Calculated properties

[r²SCAN+rVV10] monoclinic CeBi3S6 in P21/m: cell volume (Z = 2) = 514.6 Å³, volume per atom = 25.73 Å³
[PET-OMat-S (machine-learned potential)] tetragonal Hf2PdAu3 in P4mm: volume of the conventional unit cell = 109.4 Å³, number of atoms in the cell = 6, volume per atom = 18.24 Å³
[r²SCAN] monoclinic Y6RuIn3 in P21/m: cell volume (Z = 2) = 527.8 Å³, volume per atom = 26.39 Å³
[r²SCAN+U] rhombohedral CuCo2O3 in R3m: unit-cell volume (hexagonal axes, Z = 3) = 189.9 Å³, volume per atom = 10.55 Å³
[r²SCAN+rVV10] monoclinic K2LuSbSe4 in P2/m: volume of the unit cell = 225.0 Å³, number of atoms in the cell = 8
[r²SCAN+rVV10] monoclinic Rb2ThS3 in C2/m: unit cell volume = 742.3 Å³, number of formula units Z = 4
[r²SCAN+U] triclinic ZnNi2F9 in P1: unit cell volume = 133.2 Å³, number of formula units Z = 1
[r²SCAN] monoclinic RuBiSb in P21/c: unit cell volume (Z = 4) = 273.2 Å³
[r²SCAN] monoclinic LiHfAu4 in C2/m: unit-cell volume = 209.0 Å³, number of formula units Z = 2, volume per atom = 17.42 Å³
[PBE] rhombohedral MgHgZn3S5 in R3m: unit cell volume (hexagonal axes) = 660.5 Å³, number of formula units Z = 3, volume per atom = 22.02 Å³
[EAM (force field)] cubic Ta3Pd in Pm-3n: unit-cell volume = 146.7 Å³, number of formula units Z = 2
[HSE06] tetragonal barium magnesium disilicate in P-421m: volume of the unit cell (Z = 2) = 366.0 Å³
[HSE06] hexagonal InAuO2 in P63/mmc: volume of the conventional unit cell = 118.0 Å³, number of atoms in the cell = 8, volume per atom = 14.75 Å³
[PET-OMAD-S (machine-learned potential)] cubic lithium orthothiophosphate in P-43m: volume of the unit cell (Z = 1) = 209.9 Å³, volume per atom = 26.23 Å³
[r²SCAN] monoclinic Li3BiZn2O6 in C2/m: unit cell volume (24 atoms) = 241.2 Å³
[optB86b-vdW] rhombohedral Ru2RhAl4 in R-3m: unit cell volume (hexagonal axes, Z = 3) = 310.0 Å³